compound; space group; case; theory; result; experiment
Zn2In2S5; R3m, No. 160; -; r2SCAN+SOC; calculated electronic band gap 0.38 eV; band gap = 2.5 eV (IIIa, 300 K, direct, E perpendicular to c, reflection)
B2 YAu; Pm-3m, No. 221; -; DFT-r2SCAN; DOS at EF with SOC 0.49 per eV per atom; -
Fr3MnH5; I4/mcm, No. 140; -; r2SCAN+rVV10; magnetization M 0.00 μB per atom; -
BaP2O4H4; Ccce, No. 68; +1% uniaxial strain parallel to [001]; G0W0+BSE; "Eb (lowest direct exciton) 1.328 eV; E_opt (first bright exciton) 6.408 eV; 589 nm refractive index with excitonic contributions included 1.720"; -
Au9Zn4; I4/m, No. 87; -; DFT-r2SCAN; electronic DOS at the Fermi energy 0.27 per eV per atom; -
CuRuF6(10-1); P-1, No. 2; top layer half a plane of F, then 2 F and CuRu, from the bulk band edges; DFT-HSE06; surface ionization potential (IP) 8.29 eV; -
Sc2AuSn; I4/mmm, No. 139; -; DFT-r2SCAN; DOS at EF with SOC 0.63 per eV per atom; -
V3FeGa2; Cmmm, No. 65; -; DFT-r2SCAN; V/N 13.7 Å3/atom; -
K3HoSi3O9; Pmn2_1, No. 31; -; DFT-r2SCAN; "electron effective mass along [100] 0.62 m₀; electron mass parallel to the c-axis 0.62 m₀; electron m* (∥ b) 0.64 m₀"; -
CdGeN2 (cadmium germanium nitride); Pna2_1, No. 33; -; r2SCAN+rVV10; E_form -0.17 eV/atom; -
LaPdAu11; C2/m, No. 12; -; DFT-r2SCAN; "average QTAIM charge of La 1.86 e; average QTAIM charge of Pd -0.02 e; average QTAIM charge of Au -0.17 e"; -
LaNi2In2B; P4/mmm; -; DFT-HSE06; V/N 17.5 Å3/atom; -